{"formula": "Tb2Mg3Si3O12", "sg": "Iba2, no. 45", "xc": "r2SCAN", "remark": "4f moments left out", "net magnetic moment [μB/formula unit]": 0.00}